BiAuBa2 [Fm-3m, #225], carriers: holes
functional: a model fitted to full electron-phonon transport (PBEsol, on bands fitted to HSE06's, with spin-orbit coupling)
best power factor with holes, as a mean over directions, by a model fitted to full matrix elements: 37 μW/(cm K²)

RbBiS2 [R-3m]
functional: a model fitted to full electron-phonon transport (PBEsol, on bands fitted to HSE06's, with spin-orbit coupling)
best power factor with holes, as a mean over directions, by a model fitted to full matrix elements: 14 μW/(cm K²)